First-principles data

According to r2SCAN, monoclinic CaSi7N10 [Pc] has an energy above hull of 54 meV/atom, a cohesive energy of 5.87 eV/atom and a density of 2.94 g/cm³.
At the r2SCAN level, triclinic AgTeO4 [P-1] shows a field gradient Vzz (Ag) of -5.98 ×10²¹ V/m² and a field gradient's asymmetry (Ag) of 0.35.
According to r²SCAN with HSE06 band edges, a missing bismuth atom in rhombohedral BiSc(BO3)2 [R-3] has a transition level above valence band (-2/-3) of 1.31 eV and a transition level below conduction band (-2/-3) of 3.82 eV.
According to r²SCAN+rVV10, Tl(0001) on a MoB2(10−14) substrate has a work of separation of 1.57 J/m², a work of adhesion (at most twice the metal's surface energy) of 0.94 J/m², a contact angle of 0 degrees and a spacing of 2.38 Å.
At the r2SCAN level, orthorhombic YZnAl [Pnma] shows a bulk modulus of 76 GPa.
According to r²SCAN+rVV10, triclinic C19H25NO8 [P1] has a nearest neighbours (H–N) of 1.02 Å, a nearest neighbours (C–H) of 1.08 Å, a nearest neighbours (C–O) of 1.21 Å and a nearest neighbours (C–C) of 1.39 Å.
According to MACE-MPA-0 (machine-learned potential), rhombohedral Sc2SiSe [R-3m] has a formation energy of -1.18 eV/atom.
According to r2SCAN, ScAu3 [Pmmn] has a mean Bader basin volume (Sc) of 10.2 Å³ and a mean Bader basin volume (Au) of 20.5 Å³.